First-principles data

Within revPBE, wurtzite BeO (P6₃mc) (remark: without LO-TO splitting) is found to have a top optical phonon of 847 cm⁻¹. When BeO (P63mc) is measured, the highest zone-centre phonon is 1097 cm⁻¹ (bromellite, Raman).
Within PBEsol, CsKBrI (R3m) (+2% uniaxial strain along [0001], other dimensions held) (remark: without LO-TO splitting) is found to have a top optical phonon of 108 cm⁻¹.
the tantalum carbide Ta₆C₅ (C2/m) was studied in PBEsol (remark: without LO-TO splitting), where its top optical phonon equals 732 cm⁻¹.
Within PBEsol, K2MgH3F (Immm) (at 4.5 GPa) (remark: without LO-TO splitting) is found to have a top optical phonon of 1473 cm⁻¹.